According to PET-MAD-S 1.6+D3(BJ) (machine-learned potential), MgZnTe2 (P-4m2) has a unit cell volume of 121.6 Å³, a number of formula units Z of 1 and a volume per atom of 30.40 Å³.
At the r2SCAN+U+rVV10 level, Cu2Si3O7 (P21/m) shows a unit cell volume (Z = 4) of 685.9 Å³ and a volume per atom of 14.29 Å³.
According to r2SCAN+rVV10, K4Mg2OsTaO6F6 (P3m1) has a cell volume of 529.2 Å³ and a number of atoms in the cell of 40.
According to DFT (r2SCAN), barium diazenide (BaN2) (I4/mmm) has a volume of the conventional unit cell of 110.4 Å³, a number of formula units Z of 2 and a volume per atom of 18.39 Å³.
At the PET-OMat-S (machine-learned potential) level, LiScPdGe (F-43m) shows a volume of the unit cell (Z = 4) of 249.6 Å³.
At the r2SCAN+rVV10 level, C17H14FeO3 (P-1) shows a unit cell volume (Z = 2) of 667.1 Å³.
According to DFT-PBEsol, zinc tin telluride (ZnSn3Te4) (P4/mmm) has a unit cell volume (Z = 1) of 232.5 Å³ and a volume per atom of 29.06 Å³.
At the DFT-PBEsol level, perovskite zinc metagermanate (Pnma) shows a volume of the unit cell of 186.5 Å³ and a number of formula units Z of 4.